Formula; Method; Remark; Result
R-3m KYS2(10-14) on Pna21 MgSiN2(010); r2SCAN+rVV10 with HSE06 band edges; -; "valence offset (film less substrate) 0.99 eV; conduction offset (film less substrate) -1.35 eV"
Pnma MoO3(100) on I41/amd TiO2(112); r2SCAN+rVV10 with HSE06 band edges; -; "valence offset (film less substrate) -1.78 eV; conduction offset (film less substrate) -2.17 eV"
CaTe (100)/SiO₂ (110) (I4̄2d) interface; r2SCAN+rVV10 with HSE06 band edges; -; "valence offset (film less substrate) 4.66 eV; conduction offset (film less substrate) -1.14 eV"
BeSiN₂ (010)/InNbO₄ (010) interface; r2SCAN+rVV10 with HSE06 band edges; -; "valence offset (film less substrate) 0.657 eV; conduction offset (film less substrate) 2.29 eV"
ZrSe₃ (001)/GaAs (100) interface; r2SCAN+rVV10 with HSE06 band edges; -; "valence offset (film less substrate) -0.545 eV; conduction offset (film less substrate) -0.904 eV"
hexagonal CdSe (101̄0)/SrSe (100) interface; r2SCAN+rVV10 with HSE06 band edges; -; "valence offset (film less substrate) 0.24 eV; conduction offset (film less substrate) -1.24 eV"
cubic BN (100)/Ba₂CaWO₆ (001) interface; r2SCAN+rVV10 with HSE06 band edges; -; "valence offset (film less substrate) 1.90 eV; conduction offset (film less substrate) 3.45 eV"
CuGaS₂ (101)/GaS (0001) interface; r2SCAN+rVV10 with HSE06 band edges; -; "valence offset (film less substrate) 0.893 eV; conduction offset (film less substrate) 0.799 eV"
cubic CdS (110)/cubic SrZrO₃ (110) interface; r2SCAN+rVV10 with HSE06 band edges; -; "valence offset (film less substrate) 1.53 eV; conduction offset (film less substrate) -1.21 eV"
Ia-3 Gd2O3(110) on P-4m2 InGaSb2(112) [zincblende (110)]; r2SCAN+rVV10 with HSE06 band edges; 4f levels left out; "valence offset (film less substrate) -2.36 eV; conduction offset (film less substrate) 2.92 eV"
Pa-3 ZnSe2(100) on Fd-3m Si(100); r2SCAN+rVV10 with HSE06 band edges; -; "valence offset (film less substrate) -0.198 eV; conduction offset (film less substrate) 0.339 eV"
CsCl (110)/Cu₂O (110) interface; r2SCAN+rVV10 with HSE06 band edges; -; "valence offset (film less substrate) -3.06 eV; conduction offset (film less substrate) 1.57 eV"
RbBr (110)/MgAl₂O₄ (110) interface; r2SCAN+rVV10 with HSE06 band edges; -; "valence offset (film less substrate) 0.495 eV; conduction offset (film less substrate) -1.41 eV"
LaOCl (001)/cubic ZnS (110) interface; r2SCAN+rVV10 with HSE06 band edges; -; "valence offset (film less substrate) -1.32 eV; conduction offset (film less substrate) 0.878 eV"
Zn₂SnO₄ (010) [spinel (110)]/HoNiSb (110) interface, fit 3; r2SCAN+rVV10 with HSE06 band edges; 4f levels left out; "valence offset (film less substrate) -2.47 eV; conduction offset (film less substrate) -0.0683 eV"
P42/mbc PdSe(001) on R-3m LaCuO2(01-12); r2SCAN+rVV10 with HSE06 band edges; -; "valence offset (film less substrate) 0.73 eV; conduction offset (film less substrate) -2.18 eV"
CuGaS₂ (110)/Y₃TaO₇ (100) interface; r2SCAN+rVV10 with HSE06 band edges; -; "valence offset (film less substrate) 1.56 eV; conduction offset (film less substrate) -1.32 eV"
P63/m Si3N4(0001) on Fm-3m Mg2Ge(111); r2SCAN+rVV10 with HSE06 band edges; -; "valence offset (film less substrate) -1.96 eV; conduction offset (film less substrate) 3.41 eV"
AgAlTe₂ (110)/GaSb (110) interface; r2SCAN+rVV10 with HSE06 band edges; not checked against measurements; "valence offset (film less substrate) -0.86 eV; conduction offset (film less substrate) 0.48 eV"
TiO₂ (112) (I4₁/amd)/SrMoO₄ (001) interface; r2SCAN+rVV10 with HSE06 band edges; -; "valence offset (film less substrate) 0.85 eV; conduction offset (film less substrate) -0.74 eV"
PbTi₃O₇ (001)/GaP (111)B interface, fit 2; r2SCAN+rVV10 with HSE06 band edges; -; "valence offset (film less substrate) -2.02 eV; conduction offset (film less substrate) -0.946 eV"
Pbca HfO2(010) on Fm-3m BaSe(100); r2SCAN+rVV10 with HSE06 band edges; -; "valence offset (film less substrate) -2.48 eV; conduction offset (film less substrate) 0.863 eV"
MgTa₂O₆ (100)/PbBrF (001) interface; r2SCAN+rVV10 with HSE06 band edges; -; valence offset (film less substrate) -0.98 eV
RbF (100)/BaMoO₄ (001) interface; r2SCAN+rVV10 with HSE06 band edges; -; "valence offset (film less substrate) -0.872 eV; conduction offset (film less substrate) 1.35 eV"